DFT results

| Crystal | Symmetry | Functional | Result |
|---|---|---|---|
| δ-TiH2 | - | TPSS | unit-cell volume (12 atoms) 85.47 Å³ |
| InIrHf | P-62m, #189 | DFT (r2SCAN) | unit-cell volume (Z = 3) 166.2 Å³ |
| MgZnO2 | R3m | revPBE | unit-cell volume (hexagonal axes) 150.9 Å³; number of formula units Z 3 |
| AlCdSbSe | R3m, #160 | DFT (PBEsol) | unit-cell volume (hexagonal axes) 342.0 Å³; number of formula units Z 3 |